{"compound": "Re(0001) contact to ML MoSi₂N₄", "method": "r2SCAN+rVV10", "work per unit area to rigidly separate the interface [J m-2]": 0.500, "vertical separation d_z at the interface [Å]": 3.17, "contact work function [eV]": 5.05, "vacuum-level shift ΔE_vac upon sheet adsorption [eV]": -1.24}
{"compound": "TaWIr6", "space_group": "P-6m2", "system": "neutral Ir vacancy (site 1 of 2), 24-atom cell, from the pure elements", "method": "r2SCAN meta-GGA", "E_f [eV]": 2.84}
{"compound": "Ni6RuZn", "space_group": "P-6m2", "system": "(10-10) surface", "method": "r2SCAN meta-GGA", "specific surface energy [J m-2]": 2.16}
{"compound": "β-Ga₁.₇₅Al₀.₂₅O₃/β-In₀.₅Al₁.₅O₃ heterojunction, strained to β-Ga₂O₃ (001)", "method": "a dielectric-dependent hybrid with spin–orbit coupling", "remark": "this method failed a lab check: barrier for holes", "valence band offset ΔE_v (positive if lower in β-In0.5Al1.5O3) [eV]": 0.291}
{"compound": "Sc₃Ni₈Bi", "space_group": "P3m1", "method": "r2SCAN meta-GGA", "N(E_F) with SOC [per eV per atom]": 0.68}
{"compound": "Pd₂Cd₅Cu", "space_group": "Cmmm", "method": "PET-OMat-S (machine-learned potential)", "remark": "doubtful: it relaxed to a cell whose proportions differ from the given one's by over 8%", "frequency of the lowest Γ-point optical mode (negative values denote imaginary frequencies) [cm-1]": 26.86}
{"compound": "CaGeAs2", "space_group": "I-42d", "method": "PET-OMat-S+D3(BJ) (machine-learned potential)", "frequency of the lowest Γ-point optical mode (negative values denote imaginary frequencies) [cm-1]": 57.17}
{"compound": "LaMg₂Pd", "space_group": "Cmcm", "method": "r2SCAN meta-GGA", "axial thermal expansivity (1/a)(da/dT) at 300 K [×10⁻⁶ K⁻¹]": 9.1, "α_b (300 K) [×10⁻⁶ K⁻¹]": 14.3, "linear thermal expansion coefficient along the c axis at 300 K [×10⁻⁶ K⁻¹]": 20.0}
{"compound": "ilmenite zinc metastannate", "method": "HSE06 hybrid DFT", "V/N [Å³ per atom]": 11.4}
{"compound": "TiIrS₄", "space_group": "P2/m", "method": "r2SCAN+rVV10", "calculated band gap with SOC [eV]": 0.00}
{"compound": "Cs₂U₃TaO₁₂", "space_group": "C2/m", "method": "r2SCAN+U", "Ta quadrupolar coupling constant C_Q (absolute value) [MHz]": 281, "highest Ta NQR frequency [MHz]": 56.4}
{"compound": "Y3RuIr2In2Sn", "space_group": "Amm2", "method": "r2SCAN meta-GGA", "mean atoms-in-molecules (AIM) basin volume for Y [Å3]": 15.1, "mean atoms-in-molecules (AIM) basin volume for Ru [Å3]": 22.7, "mean atoms-in-molecules (AIM) basin volume for Ir [Å3]": 28.8, "mean atoms-in-molecules (AIM) basin volume for In [Å3]": 21.4, "mean atoms-in-molecules (AIM) basin volume for Sn [Å3]": 22.0}
{"compound": "Tl2TiF6", "space_group": "P-3m1", "system": "(0001) surface, ending in Tl over 3 F, from the bulk band edges", "method": "HSE06 hybrid DFT", "surface electron affinity [eV]": 2.87}
{"compound": "LaScMg₂Ag₄", "space_group": "R3̄m", "method": "r2SCAN meta-GGA", "V/N [Å³ per atom]": 21.5}
{"compound": "SiNO glass (atomic ratio Si:N:O = 36.4:18.2:45.5)", "system": "germanium on the silicon site, mean over sites", "method": "HSE06 hybrid DFT", "remark": "this method missed its lab check in oxides; a learned potential made the glass; HSE06 spreads holes too much in silica", "vertical (Franck–Condon) -1 → 0 transition level above the VBM [eV]": 2.12, "vertical CTL (-1 → 0) depth from the CBM [eV]": 3.37, "vertical (Franck–Condon) -2 → -1 transition level above the VBM [eV]": 2.41, "vertical CTL (-2 → -1) depth from the CBM [eV]": 3.12}
{"compound": "Sr₂CePuO₆", "space_group": "P2₁/c", "method": "r2SCAN+U", "shortest Pu–O distance [Å]": 2.23, "shortest Ce–O distance [Å]": 2.24, "shortest Sr–O distance [Å]": 2.50}
{"compound": "Ag₃Zn₂Al₂", "space_group": "P1̄", "method": "r2SCAN meta-GGA", "stiffness matrix element C44 [GPa]": 52.3, "stiffness matrix element C55 [GPa]": 32.7, "stiffness matrix element C66 [GPa]": 26.0, "stiffness matrix element C14 [GPa]": -0.6, "stiffness matrix element C15 [GPa]": -0.2, "stiffness matrix element C16 [GPa]": -0.1}
{"compound": "La₄Rh₃Ga₁₆", "space_group": "P4/mmm", "method": "r2SCAN meta-GGA", "ε″ (interband, 0.5 eV)": 32, "ε″ (interband, 0.75 eV)": 31, "ε″ (interband, 1 eV)": 35, "ε″ (interband, 1.25 eV)": 40, "ε″ (interband, 1.5 eV)": 42, "ε″ (interband, 2 eV)": 27}
{"compound": "tantalum zirconium aluminum silicon oxide glass (Zr/(Ta+Zr+Al+Si) = 0.18, Al/(Ta+Zr+Al+Si) = 0.06, Si/(Ta+Zr+Al+Si) = 0.05)", "method": "r2SCAN+rVV10", "remark": "a learned potential made the glass", "specific mass [g cm⁻³]": 6.77}
{"compound": "cubic NbN(100) deposited on cubic BeS(100)", "method": "r2SCAN+rVV10 with HSE06 band edges", "remark": "this method failed a lab check: a barrier's change between two metals on one substrate", "n-type Schottky barrier height [eV]": 1.60, "p-type Schottky barrier height [eV]": 2.48}
{"compound": "Cd₂TeS", "space_group": "P4̄m2", "method": "r2SCAN+rVV10", "energy above hull (E_hull) [meV atom⁻¹]": 39, "crystal binding energy relative to isolated atoms [eV atom⁻¹]": 2.67, "volumetric mass density [g cm⁻³]": 5.40, "SOC-corrected formation energy [eV atom⁻¹]": -0.607}
{"compound": "Ag₄Sb₃S₈", "space_group": "R3̄m", "method": "r2SCAN meta-GGA", "density of states at the Fermi energy [per eV per atom]": 0.74}
{"compound": "Tl₄GeSiSe₆", "space_group": "P1", "method": "HSE06 hybrid DFT", "calculated minimum direct energy gap [eV]": 1.91, "calculated band gap with SOC [eV]": 1.68, "calculated lowest direct energy gap with spin–orbit effects [eV]": 1.81}
{"compound": "YTaB₄", "space_group": "P6/mmm", "method": "r2SCAN meta-GGA", "B-site V_zz [×10²¹ V/m²]": 0.10, "η_Q(B)": 0.00, "B quadrupolar coupling constant C_Q (absolute value) [MHz]": 0.098, "highest B NQR frequency [MHz]": 0.049}
{"compound": "Rb₂NaSrCl₅", "space_group": "Cmc2₁", "method": "r2SCAN+rVV10", "energy above hull (E_hull) [meV atom⁻¹]": 41, "crystal binding energy relative to isolated atoms [eV atom⁻¹]": 3.69, "volumetric mass density [g cm⁻³]": 2.82}
{"compound": "Im-3m Fe(100) on C2/c Ba2ZnO3(001)", "method": "r2SCAN+rVV10", "remark": "this method failed a lab check: work of separation", "work of separation [J m-2]": 1.19}
{"compound": "LaFeGa₂", "space_group": "Cmcm", "method": "r2SCAN meta-GGA", "La-5d N(E_F) per eV per La atom": 0.59, "La-4f N(E_F) per eV per La atom": 0.061, "Fe-3d N(E_F) per eV per Fe atom": 0.74, "Ga-4s N(E_F) per eV per Ga atom": 0.015, "Ga-4p N(E_F) per eV per Ga atom": 0.25}
{"compound": "KAlF4", "space_group": "P21/m", "system": "holes", "method": "r2SCAN with spin–orbit coupling", "remark": "The holes are so heavy that they may hop rather than move in bands, which the calculation assumes", "Seebeck coefficient α for a doping density of 1e+18/cm³ at 300 K [μV K⁻¹]": 807, "Seebeck coefficient α for a doping density of 1e+19/cm³ at 300 K [μV K⁻¹]": 608, "Seebeck coefficient α for a doping density of 1e+20/cm³ at 300 K [μV K⁻¹]": 410, "Seebeck coefficient α for a doping density of 1e+21/cm³ at 300 K [μV K⁻¹]": 212}
{"compound": "LaFeGa3", "space_group": "Pm-3m", "method": "r2SCAN meta-GGA", "real permittivity ε′ at 633 nm": 2.8, "optical dielectric constant (imaginary part, 633 nm)": 20}
{"compound": "cubic LaSe(100)/trirutile Bi₂MgO₆(100) stack", "method": "r2SCAN+rVV10", "remark": "this method failed a lab check: work of separation", "work of separation [J m-2]": 4.32}
{"compound": "TiNiSi2", "space_group": "Pmmm", "system": "on the lattice of TiPtSi2", "method": "DFT (PBEsol)", "net magnetization [μ_B/atom]": 0.00}
{"compound": "cubic GaAs(110) covered by cubic Rb₂Se(110)", "method": "r2SCAN+rVV10 with HSE06 band edges", "valence band offset ΔE_v (positive if lower in GaAs) [eV]": -1.61, "conduction band offset ΔE_c (positive if lower in GaAs) [eV]": -0.285}